DFT results

According to r2SCAN meta-GGA, Rb3NpF7 (space group Cm) has an energy above hull of 0.0 meV/atom, a cohesive energy of 4.66 eV/atom, a density of 4.42 g/cm³ and a formation energy with spin-orbit coupling of -3.500 eV/atom. According to r2SCAN+rVV10, Tl2Y2Te3S (space group P3m1) has an energy above hull of 40 meV/atom, a cohesive energy of 4.34 eV/atom, a density of 6.53 g/cm³ and a formation energy with spin-orbit coupling of -1.300 eV/atom. At the r2SCAN meta-GGA level, 6H-rubidium zinc fluoride shows an energy above hull of 0.0 meV/atom, a cohesive energy of 3.78 eV/atom and a density of 4.79 g/cm³. According to r2SCAN meta-GGA, CaGa₂TeO₆ (space group #15) has an energy above hull of 84 meV/atom, a cohesive energy of 4.73 eV/atom, a density of 4.97 g/cm³ and a formation energy with spin-orbit coupling of -2.020 eV/atom.